DFT-LDA gives orthorhombic Ga3AlP4 (No. 38) a volume of the unit cell (16 atoms) of 316.7 Å³ and a volume per atom of 19.80 Å³.
r2SCAN+rVV10 predicts that monoclinic MgTi2O2(PO4)2 (No. 14) has a volume of the unit cell of 343.5 Å³ and a number of atoms in the cell of 30.
DFT (PBE) gives Pr2MnPt4In3 (P21/m) a volume of the unit cell of 421.4 Å³, a number of atoms in the cell of 20 and a volume per atom of 21.07 Å³.
r2SCAN meta-GGA predicts that MgZnS2 (Pmn21) has a volume of the unit cell of 168.6 Å³, a number of formula units Z of 2 and a volume per atom of 21.08 Å³.
DFT (PBE) gives tetragonal SrHfBi2Sb4 (No. 123) a volume of the unit cell of 230.1 Å³ and a number of atoms in the cell of 8.
r2SCAN meta-GGA predicts that cubic Cu6MnTaS8 (No. 216) has a volume of the unit cell (64 atoms) of 1295 Å³ and a volume per atom of 20.23 Å³.
PET-OMAD-S (machine-learned potential) predicts that monoclinic Mg5AgAuZn5 (No. 6) has a volume of the unit cell (Z = 1) of 210.8 Å³.
PET-MAD-S 1.6 (machine-learned potential) predicts that orthorhombic hafnium monosilicide (HfSi) (No. 65) (remark: doubtful: it relaxed to a cell whose proportions differ from the given one's by over 8%) has a volume of the unit cell (Z = 2) of 70.01 Å³ and a volume per atom of 17.50 Å³.
DFT-LDA predicts that rhombohedral NaLiTa2O6 (No. 146) has a volume of the unit cell (hexagonal axes) of 329.8 Å³ and a number of formula units Z of 3.
PBE+D3(BJ) predicts that hexagonal InGaTe2 (No. 187) has a volume of the unit cell (8 atoms) of 260.8 Å³.
r2SCAN+rVV10 predicts that monoclinic Ba2InBiP (No. 11) has a volume of the unit cell (10 atoms) of 373.9 Å³ and a volume per atom of 37.39 Å³.
rev-vdW-DF2 gives rhombohedral Sc4SSe3Te2 (No. 160) a volume of the unit cell (hexagonal axes, 30 atoms) of 760.4 Å³ and a volume per atom of 25.35 Å³.
DFT (PBE) predicts that TiTaGaC (P63mc) has a volume of the unit cell (Z = 2) of 112.2 Å³.
r2SCAN+rVV10 gives alpha-lanthanum(III) sulfide a volume of the unit cell (Z = 4) of 499.0 Å³ and a volume per atom of 24.95 Å³.
r2SCAN+rVV10 predicts that orthorhombic ZrGeTeSe3 (No. 36) has a volume of the unit cell (24 atoms) of 647.0 Å³ and a volume per atom of 26.96 Å³.
MACE-MPA-0 (machine-learned potential) predicts that C15 TiCo2 (Fd-3m) has a volume of the unit cell (24 atoms) of 300.0 Å³.
PET-OMat-S (machine-learned potential) gives orthorhombic FePdPtNi (No. 47) a volume of the unit cell (Z = 1) of 54.35 Å³.
rigid-ion Morse (force field) predicts that ZrO2 (Pca21) has a volume of the unit cell (12 atoms) of 137.0 Å³ and a volume per atom of 11.41 Å³.
r2SCAN meta-GGA predicts that MgCu2-type ZrZn2 has a volume of the unit cell (24 atoms) of 397.7 Å³.
DFT (PBEsol) gives Ag3ZnAl6 (P-3m1) a volume of the unit cell (Z = 1) of 161.2 Å³.
r2SCAN+rVV10 predicts that orthorhombic RuIBr2 (No. 38) has a volume of the unit cell of 465.4 Å³ and a number of atoms in the cell of 16.
DFT (PBEsol) predicts that Ti4GaSi (I422) has a volume of the unit cell (12 atoms) of 187.2 Å³.
r2SCAN meta-GGA predicts that scheelite-type PbWO4 (I41/a) has a volume of the unit cell (24 atoms) of 362.2 Å³ and a volume per atom of 15.09 Å³.
r2SCAN meta-GGA gives tetragonal Zr2MoCu (No. 123) a volume of the unit cell (Z = 1) of 71.95 Å³.